GW (G0W0@r²SCAN) predicts that Ca₆TiO₈ (Fm-3m) has a theoretical least direct gap of 6.07 eV, a quasiparticle weight at valence top of 0.76 and a quasiparticle weight at conduction bottom of 0.77.
r²SCAN+rVV10 shifted to the HSE06 gap predicts that BaAuScSe₃ (P2₁/m) has a theoretical onset above band gap of 0.03 eV, an onset of direct absorption at 10 per μm of 2.59 eV, a direct absorption at 589 nm of 4.8 per μm and an efficiency of an ideal solar cell 0.5 μm thick by direct absorption of 23.9 %.
PET-OMat-S (machine-learned potential) gives RuCu₄Ag₄ (I4/mmm) an elastic constant C44 of 54.41 GPa, a Poisson's ratio (Hill average) of 0.369, a longitudinal speed of sound in a polycrystal of 4.160 km/s, a transverse speed of sound in a polycrystal of 1.895 km/s and an elastic Debye temperature of 258.9 K.
r²SCAN gives HfCo6Ga5 (Cmmm) an electrons per atom (filled shells, Ga 4p) of 2.4 and a band centre from the Fermi level (filled shells, Ga 4p) of -4.34 eV.
PET-MAD-S 1.6 (machine-learned potential) gives CaRh₃SiGe (P-6m2) a lowest optical phonon at the zone centre (negative if imaginary) of 95.00 cm⁻¹.
r²SCAN predicts that CaZnAsF (P4/nmm) has a nearest neighbours (Ca–F) of 2.35 Å and a nearest neighbours (Zn–As) of 2.54 Å.
HSE06 with spin–orbit coupling gives CB electrons in Ca(BF₄)₂ (C2/m) a Seebeck coefficient at 300 K (doping 1e+18 per cm³) of -446 μV/K, a Seebeck coefficient at 300 K (doping 1e+19 per cm³) of -253 μV/K, a Seebeck coefficient at 300 K (doping 1e+20 per cm³) of -92 μV/K and a Seebeck coefficient at 300 K (doping 1e+21 per cm³) of -22 μV/K.
GGA-PBEsol predicts that Ti₅Mo (Cmmm) (using the V₅Mo cell parameters) has a lowest optical phonon at the zone centre (negative if imaginary) of 76.67 cm⁻¹.
r²SCAN predicts that Sr₂La₂O₅ (Cmcm) has an electronic permittivity by r2SCAN of 3.86.
r²SCAN+rVV10 gives Na₄GaBr₅ (C2/m) an electron mass (along b) of 0.60 m_e, an electron mass (at 16° from c) of 1.3 m_e and an electron mass (at 16° from the normal to the bc plane) of 2.2 m_e.
r²SCAN+rVV10 gives TlGdMnSe₃ (Cmcm) an electrons per atom (filled shells, Tl 6s) of 1.9, a band centre from the valence band top (filled shells, Tl 6s) of -4.42 eV, an electrons per atom (filled shells, Tl 6p) of 0.9, an electrons per atom (filled shells, Gd 5d) of 1.9, an electrons per atom (filled shells, Gd 4f) of 7.1 and a band centre from the valence band top (filled shells, Gd 4f) of -4.72 eV.
r²SCAN gives orthorhombic PdSi (remark: without LO-TO splitting) a highest zone-center phonon frequency of 378 cm-1.
r²SCAN with spin–orbit coupling gives C4H5N9Zn (P21/c) a valence spin splitting of 0.00 meV, a valence spin splitting coefficient α of 0.00 eV Å, a conduction spin splitting of 0.00 meV and a conduction spin splitting coefficient α of 0.00 eV Å.
r²SCAN+rVV10 predicts that In(101) on B-ended W2B(001) (CuAl2 structure) has a work of separation of 1.85 J/m², a work of adhesion (at most twice the metal's surface energy) of 1.03 J/m², a contact angle of 0 degrees and a spacing of 1.94 Å.
r²SCAN+rVV10 gives Pnma BaBr2(001) on R-3m GeSb2Te4(0001) a work of separation of 0.242 J/m², a shortest distance across of 3.41 Å and an interface dipole of 0.146 eV.
r²SCAN gives Ca2SeS (R-3m) a rms displacement along one axis (S, 0 K) of 5.3 pm, a rms displacement along one axis (S, 300 K) of 9.0 pm, a rms displacement along one axis (Ca, 0 K) of 5.1 pm, a rms displacement along one axis (Ca, 300 K) of 9.3 pm, a rms displacement along one axis (Se, 0 K) of 4.3 pm and a rms displacement along one axis (Se, 300 K) of 8.9 pm.